Simulation summary

| formula | symmetry | functional | result |
|---|---|---|---|
| YTiSi3 (yttrium titanium silicide) | #194 | r2SCAN meta-GGA | cell volume 180.6 Å³; number of atoms in the cell 10 |
| intermetallic Ba2Pd3Ga4Sn | #115 | r2SCAN meta-GGA | unit cell volume 222.6 Å³; number of atoms in the cell 10; volume per atom 22.26 Å³ |